First-principles data

Ba₂SrCaTe₄ (space group P2/m, monoclinic) was studied in TM, where its unit cell volume equals 306.8 Å³ and its number of atoms in the cell equals 8.

ErSc3In2N6 (space group P3m1) was studied in SOGGA (remark: doubtful: the cell isn't fully relaxed), where its unit cell volume equals 143.8 Å³ and its number of atoms in the cell equals 12.

Within PBE, Cs₂TaNbO₆ (space group Pmm2, orthorhombic) is found to have a unit cell volume of 185.4 Å³ and a number of formula units Z of 1.

Within PBEsol+D3, BaIBr (space group F-43m) is found to have a unit cell volume of 490.5 Å³ and a number of atoms in the cell of 12.

Within PBEsol+D3(BJ), Mg2Zn2S2SeTe (space group Pm) is found to have a unit cell volume of 186.3 Å³ and a number of atoms in the cell of 8.

BiS₂ (space group Cmc2₁, orthorhombic) was studied in r2SCAN+rVV10, where its unit cell volume equals 584.9 Å³ and its number of formula units Z equals 8.

YAl2Si2 (space group P-3m1) was studied in r²SCAN, where its unit cell volume (5 atoms) equals 99.90 Å³.

Pd2PtC2 (space group C2) was studied in r²SCAN, where its unit cell volume equals 250.6 Å³ and its number of formula units Z equals 4.